Computed values

We ran r2SCAN+U, with HSE06's ε∞ on triclinic Ca3 Fe1 Mg1 Na1 O14 Si4 (P1, No. 1) and found that its static dielectric constant κ is 10.5.

We ran B3LYP on NaAl(CN2)2 (Pnnm) and found that its static dielectric constant κ is 8.7.

We ran PBEsol+U on Ni3Cr2O8 (C2221) and found that its static dielectric constant κ is 14.4.

When triclinic F12 Ta2 V1 (P-1, No. 2) is calculated with r2SCAN+U+rVV10 and HSE06, the static dielectric constant κ is 5.0.

When melilite-type Er2Be2SiO7 is calculated with r2SCANh, the static dielectric constant κ is 10.5.

We ran r2SCAN on BaBi2B4O10 (P21/c) and found that its static dielectric constant κ is 14.0.

We ran PBEsol on K2MgSiS4 (I-42m) and found that its static dielectric constant κ is 7.8.

We ran PBEsol+U on rhombohedral strontium hexafluorotitanate (R-3m, No. 166) and found that its static dielectric constant κ is 20.5.